With r²SCANh, we obtain for ScNb3O6 (P-62m) a net magnetic moment of 0.00 μB/formula unit.
With PBE, we obtain for TaTi4N5 (P-6m2) (remark: other calculations of this phase find no net moment) a net magnetic moment of 2.15 μB/formula unit.
With r2SCAN, we obtain for AgScS2 (R3m) a net magnetic moment of 0.00 μB/formula unit.
Calculations on Zn5O4 (P-4m2) with r2SCAN yield a net magnetic moment of 0.00 μB/formula unit.
With r²SCAN+rVV10, we obtain for YNiIn2 (Cmcm) a net magnetic moment of 0.00 μB/formula unit.
Calculations on SrEuO(BO3) (Pnma) with r2SCAN yield a net magnetic moment of 6.00 μB/formula unit.
Calculations on Fe2AuO (Ima2) with r2SCAN yield a net magnetic moment of 6.93 μB/formula unit.
Calculations on (C4H8Se2)(C2I2) (C2/m) with r²SCAN+D4 yield a net magnetic moment of 0.00 μB/formula unit.